PET-OMat-S (machine-learned potential) run on silver gallium ditelluride (space group R3m) finished: volume of the unit cell (hexagonal axes, 12 atoms) = 388.5 Å³
rVV10 run on carbon diselenide (space group Cmce) finished: volume of the unit cell (Z = 4) = 334.4 Å³
r2SCAN meta-GGA run on Cd3Be5S4Se4 (space group P3m1) finished: volume of the unit cell = 314.5 Å³, number of atoms in the cell = 16
SCAN run on CGaSc₃ (space group Pm3̄m) finished: volume of the unit cell (5 atoms) = 89.37 Å³
vdW-DF3-opt2 run on rock-salt lead monoselenide (space group Fm3̄m) finished: volume of the unit cell (8 atoms) = 233.0 Å³
r2SCAN meta-GGA run on Al₄W (space group Cm) finished: volume of the unit cell (Z = 6) = 475.5 Å³
HSE06+D3 run on CdInAsS (space group R3m) finished: volume of the unit cell (hexagonal axes, Z = 3) = 312.0 Å³, volume per atom = 26.00 Å³
r2SCAN meta-GGA run on GePb₄Sn₃ (space group P4̄3m) finished: volume of the unit cell = 295.6 Å³, number of atoms in the cell = 8
r2SCAN meta-GGA run on LiS·H₂O (space group C2/m) finished: volume of the unit cell = 298.8 Å³, number of atoms in the cell = 20
r2SCAN meta-GGA run on AsLiSiTi (space group P4/nmm) finished: volume of the unit cell = 119.9 Å³, number of atoms in the cell = 8
HSE06 hybrid DFT run on ClCsLiO₂ (space group Cm) finished: volume of the unit cell = 242.6 Å³, number of formula units Z = 2
r2SCAN meta-GGA run on B₈Hf₃SbTi₂ (space group P6̄m2) finished: volume of the unit cell = 152.2 Å³, number of atoms in the cell = 14